According to r2SCAN, rhombohedral Y2Hf3Zn2 (R3m, no. 160) has a resistivity times mean free path along worst axis of 52.6 ×10⁻¹⁶ Ω m².
At the PET-OMat-S (machine-learned potential) level, cubic Zr4N (Pm-3m, no. 221) shows a volume of 19.0 Å³ per atom.
At the r2SCAN level, Ta4AuC3 (P63/mmc) shows a mean Bader basin volume (Ta) of 11.9 Å³, a mean Bader basin volume (Au) of 22.1 Å³ and a mean Bader basin volume (C) of 11.3 Å³.
According to HSE06, monoclinic Ba2NpNbO6 (C2/m, no. 12) has a computed band gap of 0.81 eV.
According to HSE06, N on Te's site in BaMgTe2 (Pnma) (site 4c at 0.13 0.25 0.75) (remark: further charges may be stable) has a transition level above valence band (+1/-1) of 0.42 eV and a transition level below conduction band (+1/-1) of 1.53 eV.
At the r2SCAN+rVV10 level, tetragonal CuInGa4Te8 (P-42m, no. 111) shows a mean electron mass of 0.24 electron masses.
According to HSE06, the (100) surface plane of tetragonal Zr4Ru (I4/m, no. 87) (11.7 Å thick film) has a density of states within about 0.2 eV of the Fermi level of 0.837 states/eV per atom.
At the vdW-DF2 level, neutral Pt_Co in cubic NbCo4Pt (F-43m, no. 216) (24-site supercell) shows a density of states within about 0.4 eV of the Fermi level of 1.471 states/eV per atom, a spin polarisation near the Fermi level of -50.81 %, a net spin moment of the cell of 14.21 μB and a largest spin moment on one atom of 1.034 μB.
According to HSE06, monoclinic Tl3BiO3 (P2_1/m, no. 11) has a computed least direct gap of 1.69 eV, a computed band gap with spin-orbit coupling of 1.51 eV and a computed least direct gap with spin-orbit coupling of 1.59 eV.
According to r2SCAN+rVV10, orthorhombic Na5InCl8 (Cmmm, no. 65) has a mean Bader charge (Na) of 0.88 e, a mean Bader charge (In) of 1.73 e and a mean Bader charge (Cl) of -0.77 e.
According to r2SCAN, monoclinic V3Cr2Ga2 (C2/m, no. 12) has a states at the Fermi level per eV per atom of its element (V 3d) of 1.02, a states at the Fermi level per eV per atom of its element (Cr 3d) of 0.47, a states at the Fermi level per eV per atom of its element (Ga 4s) of 0.009 and a states at the Fermi level per eV per atom of its element (Ga 4p) of 0.11.
At the N12 level, Ni5CuAl4 (P4/mmm) shows an energy of formation of -0.60 eV per atom.
According to r2SCAN, S at infinite dilution in tetragonal MgPd5P (P4/mmm, no. 123) (remark: it replaces P; with a chemical potential of -2.25 eV for the replaced atom) has a heat of solution from its element of -1.26 eV.
At the HSE06 level, metanatrolite (Na2Al2Si3O10) (C2) shows a computed least direct gap of 6.43 eV and a computed band gap with spin-orbit coupling of 6.43 eV.
According to r2SCAN+rVV10, La3GaTe2 (Fddd) has a mean Bader basin volume (La) of 25.1 Å³, a mean Bader basin volume (Ga) of 38.2 Å³ and a mean Bader basin volume (Te) of 42.7 Å³.
According to AMSET without the carriers' screening of phonons (r2SCAN's bands fitted to HSE06's, with spin-orbit coupling), TlSe-type thallium indium sulfide (temperature: 600, bands: hse06, carriers: electrons, doping: 19) has a Seebeck coefficient with 10¹⁹ electrons per cm³ at 600 K by AMSET of -297 μV/K, a peak power factor with electrons at 600 K by AMSET of 3.4 μW/(cm K²), a peak power factor with electrons at 600 K by AMSET along the best axis of 7.4 μW/(cm K²), a ratio of the best axis's peak power factor with electrons at 600 K by AMSET to the worst axis's at that doping of 4.7 and a peak figure of merit with electrons at 600 K for an assumed lattice of 0.15.